Computed values

CrPd8Pt2 (space group C2/m) by r2SCAN meta-GGA => magnitude of the Cr spin magnetic moment with spin-orbit coupling 3.21 μB, magnitude of the Pd spin magnetic moment with spin-orbit coupling 0.13 μB, magnitude of the Pt spin magnetic moment with spin-orbit coupling 0.20 μB, total spin moment (SOC included) 2.03 μB per formula unit